Calculated properties

## Zr3ZnN (Pm-3m)
DFT-r2SCAN results
unscreened plasma frequency: 3.55 eV
root-mean-square Fermi velocity: 4.38 ×10⁵ m/s
ρ_0 × λ: 17.3 ×10⁻¹⁶ Ω m²

## La5CO4 (I4/m)
DFT-r2SCAN results
unscreened plasma frequency: 4.99 eV
root-mean-square Fermi velocity: 7.04 ×10⁵ m/s
ρ_0 × λ: 14.2 ×10⁻¹⁶ Ω m²
plasma frequency along the direction where it is lowest: 4.84 eV
ħω_p (max): 5.29 eV
product of bulk resistivity and mean free path (ρ_0λ) along the optimal axis: 12.7 ×10⁻¹⁶ Ω m²

## LaMg4Ge2 (P42/mnm)
DFT-r2SCAN results
unscreened plasma frequency: 3.86 eV
root-mean-square Fermi velocity: 6.80 ×10⁵ m/s
ρ_0 × λ: 24.2 ×10⁻¹⁶ Ω m²
plasma frequency along the direction where it is lowest: 3.54 eV
ħω_p (max): 4.44 eV
product of bulk resistivity and mean free path (ρ_0λ) along the optimal axis: 18.5 ×10⁻¹⁶ Ω m²

## Sc2MgAg2Au2In (P-4m2)
DFT-r2SCAN results
unscreened plasma frequency: 4.84 eV
root-mean-square Fermi velocity: 6.10 ×10⁵ m/s
ρ_0 × λ: 13.5 ×10⁻¹⁶ Ω m²
plasma frequency along the direction where it is lowest: 4.73 eV
ħω_p (max): 5.05 eV
product of bulk resistivity and mean free path (ρ_0λ) along the optimal axis: 12.9 ×10⁻¹⁶ Ω m²

## PdRh3Te8 (C2/m)
r2SCAN+rVV10 results
unscreened plasma frequency: 4.53 eV
root-mean-square Fermi velocity: 6.56 ×10⁵ m/s
ρ_0 × λ: 16.9 ×10⁻¹⁶ Ω m²
plasma frequency along the direction where it is lowest: 3.73 eV
ħω_p (max): 5.01 eV
product of bulk resistivity and mean free path (ρ_0λ) along the optimal axis: 14.1 ×10⁻¹⁶ Ω m²

## Sc3RhO (Cmcm)
DFT-r2SCAN results
unscreened plasma frequency: 2.40 eV
root-mean-square Fermi velocity: 2.13 ×10⁵ m/s
ρ_0 × λ: 20.2 ×10⁻¹⁶ Ω m²
plasma frequency along the direction where it is lowest: 1.87 eV
ħω_p (max): 2.83 eV
product of bulk resistivity and mean free path (ρ_0λ) along the optimal axis: 15.8 ×10⁻¹⁶ Ω m²

## Zr3NiIr2InGa2 (Amm2)
DFT-r2SCAN results
unscreened plasma frequency: 2.62 eV
root-mean-square Fermi velocity: 3.16 ×10⁵ m/s
ρ_0 × λ: 27.9 ×10⁻¹⁶ Ω m²
plasma frequency along the direction where it is lowest: 1.15 eV
ħω_p (max): 4.19 eV
product of bulk resistivity and mean free path (ρ_0λ) along the optimal axis: 12.7 ×10⁻¹⁶ Ω m²

## CaZnIn3 (I4mm)
DFT-r2SCAN results
unscreened plasma frequency: 4.84 eV
root-mean-square Fermi velocity: 11.2 ×10⁵ m/s
ρ_0 × λ: 25.0 ×10⁻¹⁶ Ω m²
plasma frequency along the direction where it is lowest: 2.79 eV
ħω_p (max): 5.59 eV
product of bulk resistivity and mean free path (ρ_0λ) along the optimal axis: 19.3 ×10⁻¹⁶ Ω m²